Task: estimate the r²SCAN+rVV10 result for CsRb2PdCl5 [P4/mbm].
Answer: electrons per atom (filled shells, Cl 3p) 5.6 and band centre from the valence band top (filled shells, Cl 3p) -1.77 eV

Q: What does r2SCAN meta-GGA give for La5 Y7 [#12]?
A: The electrons outside the atoms per formula unit is 0.35.

Q: What does r2SCAN meta-GGA give for 2H-BaNiO3 [#194] (-2% uniaxial strain along [0001])?
A: The energy relative to the unstrained cell is 4.496 meV/atom and the uniaxial stress, positive in tension is -5.496 GPa.

Task: estimate the r²SCAN+rVV10 result for Cl6 Hg1 Pb1 Sr1 [#163].
Answer: field gradient Vzz (Sr) 1.89 ×10²¹ V/m², field gradient's asymmetry (Sr) 0.00, quadrupole coupling size (Sr) 13.9 MHz, highest NQR line (Sr) 2.32 MHz, field gradient Vzz (Pb) 3.04 ×10²¹ V/m² and field gradient's asymmetry (Pb) 0.00

Q: What does r²SCAN + spin-orbit coupling give for mobile holes (h⁺) in thortveitite-type Lu2Si2O7?
A: The highest power factor over relaxation time (300 K) is 13 ×10¹⁰ W/(m K² s), the highest power factor over relaxation time (600 K) is 19 ×10¹⁰ W/(m K² s) and the highest power factor over relaxation time (900 K) is 19 ×10¹⁰ W/(m K² s).

Task: estimate the r²SCAN+U+rVV10 result for CsCrVCl6 [P312].
Answer: Curie temperature 34 K, mean field temperature 94 K, Curie Weiss temperature 94 K and magnon bandwidth 32 meV

Task: estimate the r2SCAN meta-GGA result for RbGdMnS3 [Cmcm].
Answer: mean spins with what they induce (Gd) 6.98 μB and mean spins with what they induce (Mn) 4.85 μB

Task: estimate the r²SCAN+rVV10 result for As1 Ba1 Bi1 [#11].
Answer: unscreened plasma energy of free electrons 3.16 eV, least unscreened plasma energy over polarisations 0.84 eV, lowest plasmon 11.41 eV, plasmonic quality −ε1/ε2 at 633 nm 0.75 and sunlight absorbed by an opaque piece 48 %

Task: estimate the DFT (PBEsol) result for PtAl7 [P2/m].
Answer: lowest optical phonon at the zone centre (negative if imaginary) 73.97 cm⁻¹, electron-phonon coupling constant λ 0.545 and electrons' mean free path at 300 K 10.09 nm

Task: estimate the r2SCAN meta-GGA result for Ru4 Si2 Y1 [#136].
Answer: field gradient Vzz (Y) -3.13 ×10²¹ V/m², field gradient's asymmetry (Y) 0.53, field gradient Vzz (Ru) 3.14 ×10²¹ V/m², field gradient's asymmetry (Ru) 0.48, quadrupole coupling size (Ru) 34.9 MHz and highest NQR line (Ru) 10.1 MHz

Q: What does r²SCAN+rVV10 give for Be4 S4 Sn1 [#156]?
A: The net magnetic moment is 0.00 μB/atom.

Task: estimate the r2SCAN meta-GGA result for Bi1 Hf1 Rh1 [#216].
Answer: rms displacement along one axis at 0 K (Hf) 0.030 Å, rms displacement along one axis at 0 K (Rh) 0.034 Å and rms displacement along one axis at 0 K (Bi) 0.029 Å

Task: estimate the r²SCAN+rVV10 result for Br5 In1 Zr1 [#15].
Answer: energy above hull 84 meV/atom, cohesive energy 3.57 eV/atom and density 4.46 g/cm³

Q: What does r2SCAN meta-GGA give for Co6 Hf1 Si6 Zr2 [#12] (+3.6% shear strain between [010] and [001])?
A: The density of states within about 0.4 eV of the Fermi level is 0.505 states/eV per atom, the energy relative to the unstrained cell is 7.905 meV/atom and the shear stress is 5.343 GPa.

Q: What does HSE06 hybrid DFT give for Bi1 Fr1 Pb1 [#44]?
A: The calculated band gap is 0.74 eV.

Q: What does r2SCAN meta-GGA give for Mo3 W1 [#10]?
A: The electron phonon coupling lambda is 0.37, the three lowest branches share of lambda is 26 %, the superconducting temperature is 0.23 K, the superconducting temperature anisotropic is 0.35 K, the superconducting temperature by McMillan's formula is 0.26 K and the superconducting temperature by Allen and Dynes formula is 0.27 K.